Calculated properties

When C on O's site next to interstitial Cu in α-Al2O3 (R-3c) is calculated with HSE (remark: C_O–Cu_i(+7) may not be converged; the host may rearrange around C_O–Cu_i(+7); a level of C_O–Cu_i may be missing), the metastable (6+/7+) thermodynamic transition level above the valence band edge is 1.17 eV and the metastable (6+/7+) thermodynamic transition level below the conduction band edge is 6.93 eV.
We ran r²SCAN on a F interstitial defect adjacent to S replacing O in monoclinic hafnium oxide (#14) (remark: S_O–F_i can rearrange into a lower defect) and found that its metastable (0/+) thermodynamic transition level above the valence band edge is 2.36 eV and its metastable (-/0) thermodynamic transition level above the valence band edge is 1.53 eV.
We ran HSE on F replacing O adjacent to As replacing Si in low quartz (silica) and found that its metastable (2-/-) thermodynamic transition level above the valence band edge is 6.43 eV and its metastable (2-/-) thermodynamic transition level below the conduction band edge is 1.35 eV.
We ran HSE on a vacancy on the O sublattice adjacent to C replacing O in monoclinic zirconia (remark: C_O–v_O(+8) is lower with its parts further apart; the host may rearrange around C_O–v_O(+8); C_O–v_O(+8) may not be converged) and found that its metastable (7+/8+) thermodynamic transition level above the valence band edge is 3.00 eV and its metastable (7+/8+) thermodynamic transition level below the conduction band edge is 2.21 eV.